Computed values

formula  symmetry  system  functional  result  lab value
α-Ta(100)/cubic ZrN(100)  -  -  r2SCAN+rVV10  work of separation 4.87 J/m²; shortest distance across 2.16 Å; contact potential 1.95 eV  -
tin(IV) nitride (Sn₃N₄)  Pnma, #62  using the Zr₃N₄ cell parameters  HSE06  theoretical band gap 1.33 eV  unstrained Sn3N4 (γ, spinel, Fd-3m): band gap 1.55 eV
K₂CeScTe₄  P2/m, #10  -  r2SCAN+rVV10 shifted to the HSE06 gap  refractive index at long wavelengths 2.42; electronic permittivity 5.87; refractive index at 589 nm 2.64; birefringence at long wavelengths 0.186; birefringence at 589 nm 0.293; onset of direct absorption at 1 per μm 2.93 eV  -
Fe20Al3B6  Fm-3m  -  r²SCAN  bulk modulus 186 GPa  -